VNiF (No. 160)
functional: PBE
volume of the conventional unit cell (hexagonal axes, Z = 3): 105.0 Å³
volume per atom: 11.67 Å³